Calculated properties

KBaAmWO6 (space group F-43m) was studied in DFT-r2SCAN, where its Am local moment equals 5.29 μ_B and its W local moment equals 0.05 μ_B. WNb₂MnLi₄O₁₂ (space group P1, No. 1) was studied in r2SCAN+U, where its hole mass 15° off [11̄0] equals 2.9 mₑ, its hole mass 18° off [110] equals 5.2 mₑ and its hole effective mass perpendicular to the ab plane equals 38 mₑ. Within r2SCAN with HSE06 band edges, a Li(Zn) center in stannite InZn₂CuS₄ (in the growth that favours it most) (remark: further charges may be stable) is found to have a defect formation energy at the valence band maximum (q = 0) of 0.77 eV and a defect formation energy at the valence band maximum (q = -1) of 1.17 eV. Ti₄Lu₂O₁₁ (space group C2/c, No. 15) was studied in DFT-r2SCAN, where its hole effective mass at 30° from the c* axis equals 3.3 mₑ, its hole eff. mass (30° from a) equals 13 mₑ and its m*h,b equals 13 mₑ. Within DFT-r2SCAN, La2CuTiS5 (space group Cmc21) (remark: without LO-TO splitting) is found to have a highest phonon wavenumber at q = 0 (without LO–TO splitting) of 346 1/cm. Within r2SCAN + spin-orbit coupling, free holes in Zr₃Y₄O₁₂ (space group P1̄, No. 2) is found to have a Seebeck coefficient α for a doping density of 1e+18/cm³ at 900 K of 847 μV/K, a Seebeck coefficient α for a doping density of 1e+19/cm³ at 900 K of 649 μV/K, a Seebeck coefficient α for a doping density of 1e+20/cm³ at 900 K of 451 μV/K and a Seebeck coefficient α for a doping density of 1e+21/cm³ at 900 K of 255 μV/K. a LaBO₃(101) (Pnma)/Si₂N₂O(110) (Cmc2₁) stack was studied in r2SCAN+rVV10, where its work of separation W_sep equals 2.18 J/m², its shortest nearest-neighbour distance across the interface equals 1.70 angstrom and its interface dipole potential equals -2.63 eV. Ni₅Mg₄Sb₄ (space group R3m, No. 160) was studied in DFT-r2SCAN, where its mean interband ε″ (800–2500 nm) equals 15. amorphous Ge21In5Se74 was studied in r2SCAN with HSE06's shift (remark: a learned potential made the glass), where its refractive index at 1550 nm equals 2.520. ordered Zr₀.₂₅Ti₀.₇₅N (space group Cmmm, No. 65) was studied in DFT-r2SCAN, where its average Bader charge of Zr equals 2.04 e, its average Bader charge of Ti equals 1.82 e and its average Bader charge of N equals -1.87 e. Within r2SCAN+rVV10, non-crystalline ZnO-SiO₂-WO₃ (26 mol% SiO₂ and 8 mol% WO₃, balance ZnO) (remark: a learned potential made the glass) is found to have a high-frequency dielectric constant of 3.25 and a static dielectric constant of 9.90. Co on Mo's site in 2H-MoS2 (space group P63/mmc) (in the growth that favours it most) was studied in r2SCAN+rVV10 with HSE06 band edges, where its formation energy (EF = Eg/2) equals 2.67 eV. MoTe2 on Sb2Te3 was studied in r2SCAN+rVV10 with HSE06 band edges, where its conduction band step from Sb₂Te₃ to MoTe₂ equals 0.726 eV. Ca2AuIn7 (space group P-4m2) was studied in DFT-r2SCAN, where its N(EF) equals 0.20 per eV per atom. Within DFT-r2SCAN, CoRuTe4 (space group P21/c) is found to have a slope of ln(magnetic moment) vs. ln(volume) of 2.67 and an incompressibility K of 84.6 GPa. MgSc₄Y (space group P4/mmm, No. 123) was studied in DFT-r2SCAN, where its C_abs/V of a small sphere in water (400–700 nm) equals 24 μm²/μm³ and its C_abs/V of a small sphere in water (700–1350 nm) equals 6.6 μm²/μm³. Within r2SCAN+rVV10, RbAuBr4 (space group P21/c) is found to have a √⟨u_a²⟩ of Rb at 298 K of 0.214 angstrom, a root mean square displacement (RMSD) of Rb along the crystallographic b axis at 298 K of 0.183 angstrom, an rms vibrational amplitude of rubidium in the c direction at 298 K of 0.188 angstrom, a √⟨u_a²⟩ of Au at 298 K of 0.156 angstrom, a root mean square displacement (RMSD) of Au along the crystallographic b axis at 298 K of 0.142 angstrom and an rms vibrational amplitude of gold in the c direction at 298 K of 0.139 angstrom. In₅Ge₃ (space group P3̄m1, No. 164) was studied in PET-MAD, harmonic, on a structure that the potential relaxed and DFT didn't, where its minimum optical mode frequency at Γ from a machine-learning force field (MLFF, imaginary modes negative) equals 4 1/cm, its highest Γ-point phonon frequency without LO-TO splitting (machine-learning potential) equals 298 1/cm, its phonon ω_min over cell-doubling q (ML potential, < 0 if imaginary) equals -26 1/cm, its frequency of the most unstable phonon mode with a machine-learned interatomic potential (negative, or 0 if all modes are stable) equals -26 1/cm and its highest phonon frequency from a machine-learned interatomic potential equals 298 1/cm. Within DFT-r2SCAN, Ni₂EuSi₂ (space group I4/mmm, No. 139) is found to have an average Bader charge of Eu of 1.38 e, an average Bader charge of Ni of -0.52 e and an average Bader charge of Si of -0.17 e. AgHoTe₂ (space group P4̄2₁m, No. 113) was studied in DD-RSH-CAM (remark: 4f levels left out), where its calculated E_gap equals 1.47 eV. Within r2SCAN + spin-orbit coupling, mobile electrons in ScBi₃S₆ (space group P2₁/m, No. 11) (remark: The undoped crystal's own electrons and holes change the coefficient by 10 μV/K or more up to 10¹⁹ per cm³ at 900 K, and the second set's often at heavier doping and lower temperature too. Those values hang on the gap, and on giving electrons and holes the same relaxation time. r2SCAN usually makes a gap too narrow. HSE06 gives these bands a gap of 1.07 eV) is found to have a Seebeck coefficient α for a doping density of 1e+18/cm³ at 300 K of -474 μV/K, a Seebeck coefficient α for a doping density of 1e+19/cm³ at 300 K of -282 μV/K and a Seebeck coefficient α for a doping density of 1e+20/cm³ at 300 K of -126 μV/K. Within r2SCAN + spin-orbit coupling, free holes in ScAgBa₂O₄ (space group P4/mmm, No. 123) is found to have a Seebeck coefficient α for a doping density of 1e+18/cm³ at 900 K of 813 μV/K, a Seebeck coefficient α for a doping density of 1e+19/cm³ at 900 K of 615 μV/K, a Seebeck coefficient α for a doping density of 1e+20/cm³ at 900 K of 419 μV/K and a Seebeck coefficient α for a doping density of 1e+21/cm³ at 900 K of 237 μV/K. Hf4Cu2Zn5 (space group P2/m) was studied in DFT-r2SCAN, where its electric field gradient (EFG) Vzz at copper nuclei equals -3.59 ×10²¹ V/m², its EFG asymmetry parameter η at the Cu site equals 0.90, its magnitude of e²qQ/h at the Cu site equals 19.1 MHz and its highest Cu NQR frequency equals 10.8 MHz. NpNaCl₅ (space group C2/c, No. 15) was studied in r2SCAN+rVV10, where its Nv at 300 K equals 5.9e+20 cm⁻³, its spacing between the uppermost valence band and the next one of like spin equals 0.00 eV and its energy offset to the valence-band maximum of the other spin channel equals 1.06 eV.